DFT results

SrMgB2O5 (space group P21/c) / r²SCAN (remark: without LO-TO splitting) / highest optical phonon frequency at Γ: 1440 1/cm
tetragonal GaTiO (space group P4/nmm, no. 129) / HSE (remark: without LO-TO splitting) / highest optical phonon frequency at Γ: 834 1/cm
tetragonal Cu2NiIn (space group P4/mmm, no. 123) / GGA-PBEsol (remark: without LO-TO splitting) / highest optical phonon frequency at Γ: 232 1/cm
double perovskite La2ZnIrO6 / r²SCAN (remark: without LO-TO splitting) / highest optical phonon frequency at Γ: 666 1/cm
hexagonal LaPdSi (space group P-6m2, no. 187), under uniaxial strain of -1.2% in the [1-100] direction / GGA-PBEsol (remark: without LO-TO splitting) / highest optical phonon frequency at Γ: 315 1/cm
rhombohedral sodium bismuth sulfide (space group R-3m, no. 166) / GGA-PBEsol (remark: without LO-TO splitting) / highest optical phonon frequency at Γ: 330 1/cm
MgCd2ZnO4 (space group Amm2) / GGA-PBEsol (remark: without LO-TO splitting) / highest optical phonon frequency at Γ: 514 1/cm
monoclinic magnesium pyrovanadate (space group C2/m, no. 12) / r²SCAN (remark: without LO-TO splitting) / highest optical phonon frequency at Γ: 932 1/cm
monoclinic CuAsOSe (space group P21, no. 4) / r²SCAN (remark: without LO-TO splitting) / highest optical phonon frequency at Γ: 760 1/cm
tetragonal NbSiP (space group P4/nmm, no. 129), [001], [110] shear strain component = +4.5% / PET-OMAD-S (machine-learned potential) (remark: without LO-TO splitting) / highest optical phonon frequency at Γ: 460 1/cm
tetragonal Hf2Sn2O (space group P4/mmm, no. 123) / GGA-PBEsol (remark: without LO-TO splitting) / highest optical phonon frequency at Γ: 500 1/cm
trigonal BaAlRuO6 (space group P312, no. 149) / r²SCAN (remark: without LO-TO splitting) / highest optical phonon frequency at Γ: 747 1/cm
trigonal ScY3Ga2N6 (space group P3m1, no. 156), using the ScIn3Ga2N6 cell parameters / GGA-PBEsol (remark: without LO-TO splitting) / highest optical phonon frequency at Γ: 747 1/cm
orthorhombic Ti3RuO8 (space group Immm, no. 71) / r²SCAN (remark: has imaginary modes; without LO-TO splitting) / highest optical phonon frequency at Γ: 794 1/cm
trigonal KInO2 (space group P-3m1, no. 164) / r²SCAN (remark: without LO-TO splitting) / highest optical phonon frequency at Γ: 486 1/cm
monoclinic LiAlSi4O10 (space group P2/c, no. 13) / r²SCAN (remark: without LO-TO splitting) / highest optical phonon frequency at Γ: 1213 1/cm